Calculated properties

Crystal & Space group & System & Theory & Remark & Result \\
\hline
La8MgGa2 & Immm & - & r²SCAN & - & width of the hyperbolic frequency range 0.00 eV; mean ε2 over 800–2500 nm (interband only, no Drude term) 54 \\
Ni$_4$S (nickel sulfide) & P$\bar{4}$2$_1$c & - & r²SCAN & - & mean Bader charge on nickel atoms 0.17 e; mean Bader charge on sulfur atoms -0.69 e \\
Rb$_2$YbBr$_4$ (rubidium ytterbium bromide) & I4/mmm & - & r2SCAN+rVV10 & - & average volume per atom 38 Å³ per atom \\
(101)-oriented Ba$_2$OTe surface & P4/nmm & Te termination above Ba & r2SCAN+rVV10 & - & occupied surface-state energy referenced to the valence band top 0.58 eV; tensile surface stress τ averaged over in-plane directions 0.4 N/m \\
amorphous Hf2Si2O5N2 & - & F on N's site, mean over sites & HSE06 & this method failed its lab check in oxides; a learned potential made the glass; only 3 of 6 sites gave a value & U_eff (q = +1) -0.47 eV \\
DyNi2P2 & I4/mmm & (101) surface, ending in P over Ni & r²SCAN & - & work function Φ 5.0 eV \\
Cd$_4$Hg$_2$S$_3$Te$_3$ & Cm & - & PBEsol & - & enthalpy of formation -0.3 eV atom⁻¹ \\
Ba5Bi2OTe & P4/mmm & electrons & r2SCAN with spin–orbit coupling & The undoped crystal's own electrons and holes change the coefficient by 10 μV/K or more up to 10¹⁹ per cm³ at 600 K and up to 10¹⁹ at 900 K, and the second set's often at heavier doping and lower temperature too. Those values, of which some even have their sign reversed, hang on the gap, and on giving electrons and holes the same relaxation time. r2SCAN usually makes a gap too narrow & largest ratio of power factor to scattering time at 300 K with a thermopower of at least 100 μV/K in magnitude 2.3 ×10¹⁰ W/(m K² s); largest ratio of power factor to scattering time at 600 K with a thermopower of at least 100 μV/K in magnitude 19 ×10¹⁰ W/(m K² s) \\